Calculated properties

AuCuAl2Se4 [I-4]
functional: r2SCAN+D3(BJ)
volume of the conventional unit cell: 360.1 Å³
number of formula units Z: 2

monoclinic AlGaTe₂ [Cm]
functional: rVV10
cell volume V: 761.3 Å³
number of formula units Z: 6
volume per atom: 31.72 Å³

rhombohedral InGa₂BAs₄ [R3m]
functional: GFN1-xTB (tight binding)
volume of the unit cell (hexagonal axes, Z = 3): 519.1 Å³
volume per atom: 21.63 Å³

tetragonal CdHgZn₂Te₄ [I4̄]
functional: r2SCAN+D3(BJ)
conventional cell volume (16 atoms): 498.4 Å³
volume per atom: 31.15 Å³

Gd5Ga2P [Amm2]
functional: PBE+U
volume of the conventional unit cell: 834.6 Å³
number of atoms in the cell: 32

NaCl-type CeN
functional: DFT (PBE)
unit-cell volume: 129.3 Å³
number of formula units Z: 4
volume per atom: 16.16 Å³

rhombohedral KO₃Br [R3m]
functional: PBE+D3
cell volume V (hexagonal axes): 267.1 Å³
number of formula units Z: 3

ZnHg3Se4 [Amm2]
functional: HISS
volume of the unit cell: 456.9 Å³
number of atoms in the cell: 16

rhombohedral Ti₂Fe₄InAs [R3̄m]
functional: DFT (PBE)
unit cell volume (hexagonal axes, 24 atoms): 310.6 Å³

SmAuGe [Cmc21]
functional: SevenNet-0 (machine-learned potential)
volume of the conventional unit cell: 267.9 Å³
number of atoms in the cell: 12

Pd2Al [Pnma]
functional: DFT (PBEsol)
cell volume V (12 atoms): 169.7 Å³

tetragonal KMgSb [P4/nmm]
functional: PET-MAD-S 1.6 (machine-learned potential)
unit cell volume: 190.2 Å³
number of atoms in the cell: 6
volume per atom: 31.69 Å³

tetragonal Ta₂WAl [P4/mmm]
functional: DFT (PBEsol)
unit cell volume (4 atoms): 66.13 Å³

Cr2VO5 [P21/c]
functional: r2SCAN+U
conventional cell volume (32 atoms): 311.7 Å³
volume per atom: 9.740 Å³

cubic La₄SeO₃ [Pm3̄m]
functional: WC
unit cell volume (Z = 1): 160.5 Å³

rhombohedral GeSnN₂ [R3̄m]
functional: DFT (PBE)
unit cell volume (hexagonal axes): 159.2 Å³
number of formula units Z: 3
volume per atom: 13.27 Å³